Computed values

* triclinic nickel titanium trioxide (NiTiO$_3$) (P1): HSE06 largest magnitude of the magnetisation integrated over one Ni-centred atomic sphere 1.71 μ_B [experiment: NiTiO3 (trigonal, R-3): ordered moment 2.2 μB (for Ni, 4.2 K)]